Calculations on Ni4Pt5Cu (P4/mmm) with PBEsol yield a unit cell volume of 129.3 Å³ and a number of atoms in the cell of 10.

With LDA, we obtain for AlRh (R-3m) a unit cell volume (hexagonal axes) of 77.06 Å³ and a number of formula units Z of 3.